{"compound": "As2 Sr2 Zn1", "space_group": "Cmc2_1", "method": "HSE06 + SOC", "undoped conductivity over relaxation time (a, 600 K) [×10¹⁸ per Ω m s]": 5.4e-05, "undoped conductivity over relaxation time (a, 900 K) [×10¹⁸ per Ω m s]": 0.0044, "undoped conductivity over relaxation time (b, 600 K) [×10¹⁸ per Ω m s]": 4e-05, "undoped conductivity over relaxation time (b, 900 K) [×10¹⁸ per Ω m s]": 0.0025, "undoped conductivity over relaxation time (c, 600 K) [×10¹⁸ per Ω m s]": 4.5e-05, "undoped conductivity over relaxation time (c, 900 K) [×10¹⁸ per Ω m s]": 0.0033}
{"compound": "Cd1 Co3 Ge2", "space_group": "P6/mmm", "method": "MACE-MPA-0 (machine-learned potential)", "lowest optical phonon at the zone centre (negative if imaginary) [cm⁻¹]": 60.35}
{"compound": "C4H7LiO6", "space_group": "P2_1/c", "method": "r²SCAN+rVV10", "distance to the next valence band [eV]": 0.00}
{"compound": "Ru1 Sc1 Zr2", "space_group": "Immm", "method": "r2SCAN", "formation energy [eV/atom]": -0.36}
{"compound": "CsCl-type PrHg", "method": "r2SCAN", "strongest Raman line efficiency [×10⁻⁹ per cm per sr]": 0, "total Raman efficiency [×10⁻⁹ per cm per sr]": 0}
{"compound": "Ba2 Cs3 I13 Mg3", "space_group": "P6_3/m", "method": "r2SCAN", "net magnetic moment [μB/atom]": 0.00}
{"compound": "Hf1 O6 Pt1 Sr2", "space_group": "C2/m", "system": "holes", "method": "HSE06 + SOC", "Seebeck coefficient at 300 K (doping 1e+18 per cm³) [μV/K]": 732, "Seebeck coefficient at 300 K (doping 1e+19 per cm³) [μV/K]": 534, "Seebeck coefficient at 300 K (doping 1e+20 per cm³) [μV/K]": 337, "Seebeck coefficient at 300 K (doping 1e+21 per cm³) [μV/K]": 152}
{"compound": "BiMnO(PO4)", "space_group": "P-1", "system": "at 600 K", "method": "r²SCAN+U", "median free path (heat carriers) [nm]": 15, "median speed (heat carriers) [km/s]": 2.3, "median lifetime (heat carriers) [ps]": 5.8}